Calculated properties

DFT-r2SCAN predicts that Ir2Ga in P2/m has a conventional cell volume of 84.30 Å³ and a number of atoms in the cell of 6.
HSE06+D3 gives Bi2GeS4 in R-3m, no. 166 a volume of the unit cell (hexagonal axes, Z = 3) of 485.5 Å³.
rigid-ion Morse (force field) gives post-perovskite MgGeO3 a unit cell volume of 187.9 Å³, a number of atoms in the cell of 20 and a volume per atom of 9.395 Å³.
rev-vdW-DF2 gives orthorhombic GeS in Pnma a unit cell volume (Z = 4) of 167.2 Å³.
DFT-HSE06 predicts that MgZn6O7 in R3, no. 146 has a cell volume (hexagonal axes) of 500.2 Å³ and a number of atoms in the cell of 42.
DFT-r2SCAN predicts that Mg3MnRh4 in Pmmm has a unit cell volume (8 atoms) of 115.7 Å³.
r²SCAN+U predicts that Pt2VO6 in C2/m, no. 12 has a volume of the conventional unit cell of 1386 Å³, a number of atoms in the cell of 126 and a volume per atom of 11.00 Å³.
DFT-r2SCAN gives TaVPd10 in C2/m, no. 12 a volume of the unit cell (Z = 2) of 359.9 Å³.
r²SCAN+rVV10 predicts that InSiPS2 in P21/c has a unit cell volume of 958.8 Å³ and a number of atoms in the cell of 40.
Stillinger-Weber (force field) gives Zn6S5Se in P-4m2, no. 115 a cell volume V (12 atoms) of 243.9 Å³.
DFT-PBE gives Ca4Li2PbBi in R-3m, no. 166 a unit cell volume (hexagonal axes, 24 atoms) of 696.8 Å³.
RPBE gives Al2NP in R-3m, no. 166 a unit cell volume (hexagonal axes, Z = 3) of 147.6 Å³.
r²SCAN+rVV10 predicts that Rb2LiScCl6 in Fm-3m, no. 225 has a volume of the unit cell (Z = 4) of 1002 Å³.
DFT-PBE gives cubic PbTiO3 a cell volume (Z = 1) of 62.56 Å³ and a volume per atom of 12.51 Å³.
PET-MAD-S 1.6+D3(BJ) (machine-learned potential) gives beta-NaFeO2-type MgSiN2 a unit cell volume (Z = 4) of 167.7 Å³ and a volume per atom of 10.48 Å³.
r²SCAN+U+rVV10 gives BaMoCl6 in R-3, no. 148 a unit cell volume (hexagonal axes, Z = 3) of 675.4 Å³ and a volume per atom of 28.14 Å³.
DFT-HSE06 gives Hf2Zr2O in P-3m1, no. 164 a cell volume of 94.02 Å³, a number of formula units Z of 1 and a volume per atom of 18.80 Å³.
DFT-PBE predicts that TlGaSe2 in I4/mcm, no. 140 has a cell volume V of 441.8 Å³ and a number of atoms in the cell of 16.
AM05 predicts that InGaN2 in P-4m2, no. 115 has a cell volume of 53.27 Å³, a number of atoms in the cell of 4 and a volume per atom of 13.32 Å³.
PET-MAD-S 1.6 (machine-learned potential) predicts that MgCd3Zn2Se6 in P3m1 has a cell volume V (12 atoms) of 316.2 Å³.
r²SCAN+U predicts that Mn4Ti3Ge5O20 in P-1, no. 2 has a volume of the unit cell (32 atoms) of 381.8 Å³ and a volume per atom of 11.93 Å³.
DFT-r2SCAN gives MnRu8Pt2Pd in Amm2 (remark: not the ground state) a cell volume V (24 atoms) of 334.2 Å³.
DFT-PBEsol gives HfZrGeSe6 in P3m1, no. 156 a unit cell volume of 192.3 Å³, a number of atoms in the cell of 9 and a volume per atom of 21.36 Å³.
DFT-r2SCAN gives LiLa3CdO6 in R-3c, no. 167 a unit cell volume (hexagonal axes, 66 atoms) of 896.3 Å³.